DFT results

With rigid-ion Morse (force field), we obtain for TiSi2O6 in C222, #21 a conventional cell volume (18 atoms) of 279.3 Å³.

Calculations on Zr3TaW2TcNiC4 in P4mm, #99 with DFT (PBEsol) yield a conventional cell volume (12 atoms) of 154.6 Å³ and a volume per atom of 12.88 Å³.

With r2SCAN+rVV10, we obtain for SiSeS in P21/c, #14 a unit cell volume (Z = 4) of 300.1 Å³.

With rev-vdW-DF2, we obtain for BiSbS3 in C2/m, #12 a volume of the conventional unit cell (20 atoms) of 498.4 Å³.

Calculations on SrCa2LaLuFe2Nb2As2N6S in I4mm, #107 with r2SCAN meta-GGA yield a unit cell volume (36 atoms) of 594.4 Å³.

Calculations on molybdenum(VI) sulfide (MoS3) in P4/ncc, #130 with r2SCAN+D3(BJ) yield a conventional cell volume (16 atoms) of 377.9 Å³.

With DFT (PBEsol), we obtain for Hf8Pt in I4/mmm, #139 a unit cell volume of 365.3 Å³, a number of atoms in the cell of 18 and a volume per atom of 20.29 Å³.

With rMS-RPBEl, we obtain for Si2GeSn in Cm, #8 a volume of the conventional unit cell of 154.5 Å³ and a number of atoms in the cell of 8.

With SevenNet-0 (machine-learned potential), we obtain for Cu2InBS4 in I-4 a cell volume V of 282.1 Å³, a number of atoms in the cell of 16 and a volume per atom of 17.63 Å³.

Calculations on MgNi5 in Cmmm, #65 with EAM (force field) yield a volume of the unit cell (12 atoms) of 158.6 Å³.

With PET-OMat-S (machine-learned potential), we obtain for AsNbSe4 in Cmmm, #65 a unit cell volume of 304.1 Å³ and a number of formula units Z of 2.

With DFT (PBEsol), we obtain for YbZrWO6 in P4mm, #99 a unit cell volume of 121.2 Å³ and a number of formula units Z of 1.

Calculations on Ta5Au in P2/m with HSE06 hybrid DFT yield a volume of the conventional unit cell of 106.8 Å³, a number of formula units Z of 1 and a volume per atom of 17.81 Å³.

With r2SCAN meta-GGA, we obtain for Gd3Pd2 in P4/mbm a cell volume of 245.9 Å³ and a number of atoms in the cell of 10.

Calculations on Ti2CuPb in P4/mmm, #123 with PET-OMat-S (machine-learned potential) yield a unit cell volume of 69.50 Å³ and a number of atoms in the cell of 4.

Calculations on pyrite-type magnesium dioxide with PET-MAD-S 1.6 (machine-learned potential) yield a cell volume of 113.3 Å³ and a number of formula units Z of 4.